{"compound": "glassy B0.44Si0.34Na0.22O1.45", "method": "r²SCAN+rVV10", "remark": "a learned potential made the glass", "electronic dielectric constant ε_el": 2.12, "static dielectric constant (electronic + ionic)": 4.80}
{"compound": "glassy Ge46In6Se48", "method": "r²SCAN+rVV10", "remark": "a learned potential made the glass", "electronic dielectric constant ε_el": 12.7, "static dielectric constant (electronic + ionic)": 23.1}
{"compound": "glassy Si0.73P0.16B0.11O2.025", "method": "r²SCAN+rVV10", "remark": "a learned potential made the glass", "electronic dielectric constant ε_el": 2.16, "static dielectric constant (electronic + ionic)": 3.93}
{"compound": "glassy Al0.53Hf0.36Si0.11O1.735", "method": "r²SCAN+rVV10", "remark": "a learned potential made the glass", "electronic dielectric constant ε_el": 3.33, "static dielectric constant (electronic + ionic)": 11.4}
{"compound": "amorphous Ca40Si38Al22 oxynitride with 33% N", "method": "r²SCAN+rVV10", "remark": "a learned potential made the glass", "electronic dielectric constant ε_el": 3.19, "static dielectric constant (electronic + ionic)": 10.1}
{"compound": "glassy Sn0.38In0.35Si0.27O1.825", "method": "r²SCAN+rVV10", "remark": "a learned potential made the glass", "electronic dielectric constant ε_el": 3.70, "static dielectric constant (electronic + ionic)": 11.8}
{"compound": "glassy Ge16S43Sb19Te22", "method": "r²SCAN+rVV10", "remark": "a learned potential made the glass", "electronic dielectric constant ε_el": 8.76, "static dielectric constant (electronic + ionic)": 17.5}
{"compound": "amorphous Al60Si40 oxynitride with 50% N", "method": "r²SCAN+rVV10", "remark": "a learned potential made the glass", "electronic dielectric constant ε_el": 3.42, "static dielectric constant (electronic + ionic)": 8.71}